r²SCAN gives Na2CoF6 (Fm-3m) (remark: another spin order may be lower) a total magnetic moment per formula unit of 5.00 μB.

r2SCAN+rVV10 predicts that Sm3Ni6Sb5 (P6_3/m) (remark: 4f moments left out) has a magnetic moment of 0.00 μB/formula unit.

HSE predicts that K2TeO3 (P-3) has a magnetic moment of 0.00 μB per formula unit.

r2SCAN+U+rVV10 gives RbKCo2Br8 (P1) a magnetic moment of 0.00 μB per formula unit.

r²SCAN gives CaPdH (P4/mmm) a total magnetic moment of 0.00 μB/formula unit.

r²SCAN predicts that AgZn2InS4 (I-4) has a magnetic moment of 0.00 μB per formula unit.

r²SCAN predicts that WFeCo4 (F-43m) (remark: another spin order may be lower) has a magnetic moment per formula unit of 7.96 μB.

r²SCAN predicts that V6GaSn (Amm2) has a net moment of 0.00 μB/formula unit.

optB88-vdW+U predicts that InVO2 (R-3m) (remark: another spin order may be lower) has a total magnetic moment per formula unit of 1.99 μB.

LDA gives Co5Pt4Ni (Pmmm) a magnetic moment of 10.73 μB per formula unit.

GGA-PBEsol predicts that Co4NiAl3 (Cmmm) (remark: another spin order may be lower) has a total magnetic moment of 1.66 μB/formula unit.

r²SCAN gives TaNiSi (Pnma) a total magnetic moment of 0.00 μB per formula unit.